First-principles data

WMoPt3 (C2/m) by r²SCAN → average Bader volume of W 13.4 Å3, average Bader volume of Mo 12.8 Å3, average Bader volume of Pt 16.8 Å3
hexagonal Be1 La3 S7 Ti1 (P6$_3$) by r²SCAN → average Bader volume of La 21.1 Å3, average Bader volume of Be 2.0 Å3, average Bader volume of Ti 9.4 Å3, average Bader volume of S 27.8 Å3
rhombohedral As2 Pu1 Y1 (R$\bar{3}$m) by r²SCAN → average Bader volume of Y 15.8 Å3, average Bader volume of Pu 21.8 Å3, average Bader volume of As 32.3 Å3
monoclinic Ca2 In3 Zn1 (Cm) by r²SCAN → average Bader volume of Ca 15.6 Å3, average Bader volume of Zn 24.0 Å3, average Bader volume of In 32.5 Å3
trigonal Mg2 P2 Zn1 (P3m1) by r²SCAN → average Bader volume of Mg 6.1 Å3, average Bader volume of Zn 15.0 Å3, average Bader volume of P 32.2 Å3
CuCoOS (P21/m) by r²SCAN → average Bader volume of Cu 10.2 Å3, average Bader volume of Co 13.0 Å3, average Bader volume of O 12.1 Å3, average Bader volume of S 22.9 Å3
K2YUTe4 (P2/m) by r2SCAN+rVV10 → average Bader volume of K 22.3 Å3, average Bader volume of Y 16.8 Å3, average Bader volume of U 24.5 Å3, average Bader volume of Te 50.6 Å3
Sc4Pt3Ag (R-3m) by r²SCAN → average Bader volume of Sc 10.5 Å3, average Bader volume of Pt 27.1 Å3, average Bader volume of Ag 22.2 Å3